First-principles data

According to WC, LaTiO2Te (P4/mmm, No. 123) (remark: doubtful) has a total spin moment of 0.00 μB per formula unit.
According to r2SCAN+U, BeMnO3 (R-3, No. 148) has a net moment of 0.00 μB/formula unit.
At the HSE06 level, VAu4 (I4/m, No. 87) (remark: not the ground state) shows a magnetic moment of 2.15 μB/formula unit.
At the r2SCAN+rVV10 level, Fe2CoNi (Imm2, No. 44) (remark: another spin order may be lower) shows a total magnetic moment of 8.02 μB/formula unit.
According to r2SCAN, HgMoO4 (mercuric molybdate) (I41/a, No. 88) has a magnetic moment of 0.00 μB per formula unit.
At the PBEsol level, YFeCrSi2 (I-4m2, No. 119) (remark: other calculations of this phase find no net moment) shows a total spin moment of 2.83 μB per formula unit.
At the r2SCAN level, NaAcS2 (P3m1, No. 156) shows a magnetic moment of 0.00 μB per formula unit.
According to r2SCAN, Sc3TaO7 (Cmcm) has a net moment of 0.00 μB/formula unit.
At the r2SCAN level, ZrSeS (F-43m) shows a magnetic moment of 0.00 μB/formula unit.
According to PBEsol, MnReNi4In2 (P4/mmm, No. 123) (remark: another spin order may be lower) has a net moment of 4.7 μB/formula unit.
At the r2SCAN+rVV10 level, Sr3MnAs3 (Pnma) shows a total spin moment per formula unit of 4.00 μB.
At the r2SCAN level, Ti5O7 (C2/m, No. 12) shows a net moment of 0.00 μB per formula unit.
At the r2SCAN+rVV10 level, Mg3WN4 (Pmc21, No. 26) shows a net moment per formula unit of 0.00 μB.
According to r2SCAN+U+rVV10, Tl3CoCl6 (Cmc21, No. 36) has a net moment per formula unit of 3.97 μB.
At the r2SCAN level, Rh2O3(II)-type gallium sesquioxide shows a net magnetic moment of 0.00 μB per formula unit.
According to r2SCAN+rVV10, BeICl (Pbam, No. 55) has a total magnetic moment of 0.00 μB/formula unit.